compound & case & method & remark & lowest optical phonon at the zone centre (negative if imaginary) [cm⁻¹] \\
\hline
L12 VPd$_{3}$ & +2.4% biaxial strain in the (111) plane & MEAM (force field) & not the ground state & 126.9 \\